Within r2SCAN, CuAu-type IrNb (+0.8% equibiaxial strain in (110)) is found to have a strain normal to the (110) plane of -1.052 %.